Calculated properties

r2SCAN with broken-symmetry determinants predicts that an uncharged OV defect in a (+2, +2, −2)%-strained 3C-SiC crystal has a singlet–triplet splitting E(singlet) − E(triplet) of 0.17 eV.